Simulation summary

Calculations on Ag4Zn3In (No. 71) with r2SCAN yield a states at the Fermi level per eV per atom of its element (Ag 4d) of 0.032, a states at the Fermi level per eV per atom of its element (Zn 3d) of 0.005, a states at the Fermi level per eV per atom of its element (In 5s) of 0.090 and a states at the Fermi level per eV per atom of its element (In 5p) of 0.36. Calculations on a neutral Al vacancy in YAg4Al2 (I4/mmm) (Al-rich) with r2SCAN yield a formation energy of 1.6 eV. Calculations on C6H5IN2 (No. 2) with PET-MAD-S 1.6+D3(BJ) (machine-learned potential) yield a shear modulus (Hill average) of 8.43 GPa, a Young's modulus (Hill average) of 20.39 GPa and a Poisson's ratio (Hill average) of 0.210. Calculations on Ca8AgSn2 (C2/m) with r2SCAN yield a states at the Fermi level of 0.49 per eV per atom. With r2SCAN, we obtain for VMnFeGa (F-43m) a volume of 13 Å³/atom. With r2SCAN, we obtain for Na2Ca2IrO6 (No. 12) a mean spins with what they induce (Ir) of 3 μB. With r2SCAN+rVV10, we obtain for the (21-30) surface of Cs3AuO (P63/mmc) (remark: perhaps lowered by a distortion) a surface energy of 0.2 J/m2. Calculations on ScHfFe2 (No. 225) with r2SCAN yield an electrons per atom (filled shells, Sc 3d) of 2.0, a band centre from the Fermi level (filled shells, Sc 3d) of -1.78 eV, an electrons per atom (filled shells, Hf 5d) of 3.3, a band centre from the Fermi level (filled shells, Hf 5d) of -1.90 eV, an electrons per atom (filled shells, Fe 3d) of 6.9 and a band centre from the Fermi level (filled shells, Fe 3d) of -1.76 eV. Calculations on MgAu5Cu4(110) (No. 123) (thickness t = 9.0 Å) with HSE06 (remark: doubtful: it includes the strain energy of another functional's geometry) yield a surface energy of 0.9 J/m2. With r2SCAN+rVV10 with HSE06 band edges, we obtain for the monoclinic HfO2(10-1)/tetragonal Ba2OTe(001) heterojunction a valence offset (film less substrate) of -2.47 eV and a conduction offset (film less substrate) of 0.78 eV. Calculations on Zn2Sn2SbAs3 (No. 5) with r2SCAN+rVV10 yield an electron density of states mass of 0.023 m_e, an effective density of conduction states at 300 K of 8.7e+16 per cm³, a distance to the next conduction band of 1.04 eV, a hole mass of 0.22 m_e, a hole density of states mass of 0.45 m_e and an effective density of valence states at 300 K of 7.6e+18 per cm³. With r2SCAN+rVV10, we obtain for a film of cubic GaP(110) on hexagonal GaN(10-10), coincidence cell 2 a work of separation of 1.88 J/m², a shortest distance across of 1.98 Å and an interface dipole of 0.265 eV. Calculations on BaBe2SnCl8 (No. 148) with r2SCAN+rVV10 yield a quadrupole coupling size (Be) of 0.102 MHz, a highest NQR line (Be) of 0.051 MHz, a field gradient Vzz (Sn) of -1.43 ×10²¹ V/m² and a field gradient's asymmetry (Sn) of 0.00. With r2SCAN, we obtain for Na5Eu4Si4O16F (No. 82) (evaluated at temperature T = 300 K) a cubic forces at classical thermal displacements percent of harmonic of 15 and a tunnelling percent of conductivity of 52. With r2SCAN + SOC, we obtain for electrons in BaMo2O5(SeO3)2 (No. 36) a Seebeck coefficient at 600 K (doping 1e+18 per cm³) of -709 μV/K, a Seebeck coefficient at 600 K (doping 1e+19 per cm³) of -511 μV/K, a Seebeck coefficient at 600 K (doping 1e+20 per cm³) of -313 μV/K and a Seebeck coefficient at 600 K (doping 1e+21 per cm³) of -116 μV/K. Calculations on ErPaV2O8 (I-4) with r2SCAN yield a mean electron effective mass of 9.70 m_e.